Calculated properties

Within DFT (r2SCAN), a H$_\text{i}$ center in Fe$_{5}$SiB$_{2}$ in I4/mcm, tetragonal is found to have an E$_{b}$ of one added H atom of -0.34 eV and a volume change on inserting one H atom of 2.3 Å^3.
A H$_\text{i}$ center in PdPtIn$_{2}$ in Fm-3m, cubic was studied in r²SCAN+rVV10, where its E$_{b}$ of one added H atom equals -0.80 eV, its volume change on inserting one H atom equals 5.5 Å^3 and its net cell magnetic moment change ΔM for one added H atom equals 0.00 μ_B.